MnFePt6 [P4/mmm] / DFT-PBEsol / total spin moment 8.78 μB/formula unit
Ta2RhB2 [P4/mnc] / DFT-PBE / net magnetic moment 0.00 μB per formula unit
Li2PbTcCl8 [P-1] / r2SCAN+rVV10 / magnetic moment per formula unit 0.00 μB
CsTiNbO5 [Pnma] / HSE06+D3 / magnetic moment 0.00 μB per formula unit